DFT results

Sr2FeMoO6 (space group I4/m) by r2SCAN -> difference in reflectivity between polarization directions at a wavelength of 555 nm 1 points